DFT results

| formula | space group | case | method | remark | result | experiment |
|---|---|---|---|---|---|---|
| Mg4TaNbN6 | Cm | +2.4% biaxial strain in the (100) plane, other dimensions held | DFT-PBEsol | - | lowest ω_opt(Γ) (< 0 if imaginary) 150.2 1/cm; relative permittivity ε_r (electronic contribution, averaged over directions) 5.523; isotropically averaged refractive index n(λ → ∞) 2.350 | - |
| α-Fe2O3 | - | - | vdW-DF3-opt2 | in its own antiferromagnetic order | total magnetic moment per atom 0.00 μB per atom | saturation moment per atom 0.002 μB (α (hematite), in a saturating field, along perpendicular to [111], weak ferromagnetic moment of canted antiferromagnet) |
| NiHf(BO3)2 | R-3 | - | r2SCANh | - | calculated band gap 4.98 eV | - |
| ZrFe3 | R-3m | - | DFT (r2SCAN) | - | Zr 4d electron count per atom (filled states) 3.1; Zr 4d-band center vs. E_F (occupied states) -2.32 eV; Fe 3d electron count per atom (filled states) 6.8; Fe 3d-band center vs. E_F (occupied states) -2.48 eV | - |
| PaPdGeH | P3m1 | - | DFT (r2SCAN) | - | effective mass of holes in the a–b plane 2.7 m₀; c-axis hole mass m_h,c 0.48 m₀ | - |
| Rb2CdSe2O6 | R-3m | Bi substitutional on Se, 1 in 6 | DFT (r2SCAN) | - | net spin magnetisation per cell 1 μB; largest atomic spin magnetic moment 0.242 μB | - |
| Cs2LiNp2S6 | C2/m | - | r2SCAN+rVV10 | - | ⟨q_Bader⟩(Cs) 0.82 e; ⟨q_Bader⟩(Li) 0.91 e; ⟨q_Bader⟩(Np) 2.04 e; ⟨q_Bader⟩(S) -1.10 e | - |
| HfGe2Si3N8 | R-3m | neutral N interstitial, 28-atom cell | revTPSS | - | net spin magnetisation per cell 1 μB; largest atomic spin magnetic moment 0.363 μB | - |